Simulation summary

B2Br5Cl [Pm], at 4 GPa; AM05; computed band-gap energy 3.22 eV
MnO8Sb2V [Cmmm]; r2SCAN+SOC; local orbital moment on V for spin quantisation along the c axis -0.031 Bohr magnetons
B2Li2Na2O5 [Cmcm]; r2SCAN meta-GGA; first-order pressure coefficient of the electronic gap 80.8 meV/GPa; computed derivative of the band gap with respect to ln V -5.68 eV; computed logarithmic volume derivative of the minimum direct bandgap -5.68 eV; bulk modulus B 70.4 GPa
As4Fe [C2/m], holes in the valence band; HSE06+SOC; Seebeck coefficient at 300 K and a carrier concentration of 1e+18 cm⁻³ 405 μV K⁻¹; Seebeck coefficient at 300 K and a carrier concentration of 1e+19 cm⁻³ 213 μV K⁻¹; Seebeck coefficient at 300 K and a carrier concentration of 1e+20 cm⁻³ 72 μV K⁻¹; Seebeck coefficient at 300 K and a carrier concentration of 1e+21 cm⁻³ 21 μV K⁻¹
NbMo2W [Ama2]; HSE06 hybrid DFT; volume 16.3 Å³/atom
Cl3FPdRb2 [Amm2]; r2SCAN+rVV10; volume 27.3 Å³/atom
Cu2FeF6 [P-1]; r2SCAN+U; formation energy per atom -1.97 eV atom⁻¹
Cl7RbSc2 [Cmmm]; DFT (PBEsol) (remark: without LO-TO splitting); highest phonon wavenumber at q = 0 (without LO–TO splitting) 298 1/cm
Au3CsRb2Sb2 [R-3m], on the lattice of CsRb2Au3As2; r2SCAN meta-GGA; computed smallest direct gap 1.303 eV
S2SeTeZn4 [Cm], +2.4% uniaxial strain along [100]; PET-OMat-S (machine-learned potential); lowest optical-branch frequency at the BZ center (negative for an imaginary mode) 45.34 1/cm
rhombohedral AlF3(0001)/rhombohedral NaBiO3(0001) stack; r2SCAN+rVV10 with HSE06 band edges; valence band offset (film relative to the substrate) -7.63 eV; conduction band offset (film relative to the substrate) 0.485 eV
SnGe3Se3Te [R3m]; SevenNet-l3i5 (machine-learned potential); formation energy per atom -0.24 eV atom⁻¹